r2SCAN+rVV10 run on cubic BN(100) covered by orthorhombic HfSi2(010) (remark: this method failed a lab check: work of separation) finished: separation work = 4.61 J/m²
r2SCAN+rVV10 run on CaSr2BaSe4 in P2/m, #10, absolute temperature 600 K finished: phonon thermal conductivity (κ_ph) = 2.4 W m⁻¹ K⁻¹, lattice thermal conductivity without isotope scattering = 2.4 W m⁻¹ K⁻¹, phonon thermal conductivity for a grain size of 100 nm = 1.8 W m⁻¹ K⁻¹, lattice thermal diffusivity = 1.8 mm²/s, C_V per unit volume = 1.34 MJ/(m³ K), specific-heat-weighted anharmonic phonon linewidth in percent of frequency = 3.3
r2SCAN run on AlCaH5 in P21/c, #14, absolute temperature 600 K finished: frequency at 50% cumulative lattice thermal conductivity for 100 nm grains = 85 cm^-1, frequency at 90% cumulative lattice thermal conductivity for 100 nm grains = 172 cm^-1
HSE06 run on Zn4SeS2Te in Cm, +1.2% uniaxial strain along [100] finished: lowest zone-center optical phonon frequency (negative if imaginary) = 54.04 cm^-1
the study of a defect (r2SCAN, against HSE06's band edges) run on InSe in Pnnm, interstitial H finished: ΔE_f of the defect at midgap under optimal growth conditions for its formation = 1.41 eV
r2SCAN+rVV10 run on Ta2SiO7 in Cccm, #66 finished: calculated density = 5.83 g/cm3, decomposition energy (negative if stable) = 95 meV/atom, atomisation energy per atom = 7.16 eV per atom
r2SCAN run on Al13Au9La4 in P-6m2, #187 finished: N_5d(E_F) of La in states/(eV·La atom) = 0.72, N_4f(E_F) of La in states/(eV·La atom) = 0.10, N_5d(E_F) of Au in states/(eV·Au atom) = 0.086, N_3p(E_F) of Al in states/(eV·Al atom) = 0.31
r2SCAN with HSE06 band edges run on Au3Al in contact with a-Al2O3 (remark: a learned potential made the glass; doubtful) finished: Schottky barrier height for holes = 4.02 eV
GAM run on ordered In0.25Sc0.75N in Imm2, #44, in the GaSc3N4 lattice finished: reciprocal of the direction-averaged inverse hole effective mass = 0.501 mₑ
r2SCAN run on MnY4S7 in Cm, #8 finished: energy above the convex hull = 34 meV/atom, atomisation energy per atom = 5.53 eV per atom, calculated density = 3.99 g/cm3 [lab value: MnY4S7 (monoclinic, Y5S7 type, C2/m): density = 3.89 g/cm³ (directly measured density)]
r2SCAN run on Ga3IrMg2 in R-3m, #166 finished: CIELAB lightness = 82, a* value = -1, CIELAB b* = 8, C*_ab = 8
r2SCAN run on BeMgSi2P4 in I-4, #82 finished: rms atomic displacement of magnesium per Cartesian direction at 298 K = 0.096 angstrom, rms atomic displacement of beryllium per Cartesian direction at 298 K = 0.095 angstrom, rms atomic displacement of silicon per Cartesian direction at 298 K = 0.077 angstrom, rms atomic displacement of phosphorus per Cartesian direction at 298 K = 0.080 angstrom
r2SCAN with HSE06 band edges run on ZrPt3 in contact with InGaP2(001) (remark: this method failed its lab check) finished: Schottky barrier height for electrons = 0.80 eV, Schottky barrier height for holes = 0.93 eV
r2SCAN+rVV10 run on CdPb2SrCl8 in P2/m, #10 finished: energy above the convex hull = 71 meV/atom, atomisation energy per atom = 3.42 eV per atom, calculated density = 4.19 g/cm3, spin-orbit-corrected formation energy per atom = -1.697 eV per atom
HSE06 run on Al3InP2Sb2 in Cm, #8, under +1.5% shear between [010] and [001] finished: mean distance to the closest neighbouring atom = 2.476 angstrom, shortest Sb–neighbor distance in the first coordination shell = 2.602 angstrom, maximum first-shell Sb–neighbour separation r_max = 2.755 angstrom
LDA run on InPtNiRu in F-43m, #216 finished: magnetic moment per atom = 0.23 μ_B/atom
r2SCAN run on Ti3Ge in I-4, dilute Ga solute (remark: it replaces Ge; with a chemical potential of -2.01 eV for the replaced atom) finished: solution energy relative to the elemental solute = -1.11 eV
r2SCAN+rVV10 run on Fm-3m Al(111) on C2/m Ca3V2O8(201) (remark: this method failed a lab check: work of separation) finished: separation work = 0.870 J/m²
r2SCAN run on ZnRh5Mg2As2 in P4/mbm, #127 finished: CIELAB lightness = 78, a* value = -1, CIELAB b* = 7, C*_ab = 7
r2SCAN run on AuAgCa2 in Pmc21, #26 finished: Ag 4d electron count per atom (filled states) = 9.9, Ag 4d-band center vs. E_F (occupied states) = -5.20 eV, Au 5d electron count per atom (filled states) = 9.9, Au 5d-band center vs. E_F (occupied states) = -4.74 eV
r2SCAN+rVV10 run on W3Te2Se4 in P-6m2, #187 finished: average net Bader charge per W atom = 1.02 e, average net Bader charge per Te atom = -0.32 e, average net Bader charge per Se atom = -0.60 e
r2SCAN run on ordered Ta2.5Nb0.5In in I4/mmm, #139 finished: density of states N(E) averaged over approximately E_F ± 0.4 eV = 0.535 states/eV per atom, Voigt–Reuss–Hill shear modulus = 78.96 GPa, VRH-averaged elastic modulus E = 204.3 GPa, ΔH_mix relative to Ta3In (P4/mmm) and Nb3In (P4/mmm) = 5.351 meV/atom, Poisson's ratio (Hill) = 0.294, polycrystalline longitudinal elastic wave velocity v_l = 4.459 km s⁻¹
r2SCAN run on Ge3C in Imm2, #44 finished: lowest zone-center optical phonon frequency (negative if imaginary) = 34.12 cm^-1
r2SCAN run on KNbO2F2 in P21/m finished: energy above the convex hull = 0.0 meV/atom, atomisation energy per atom = 5.59 eV per atom, calculated density = 3.57 g/cm3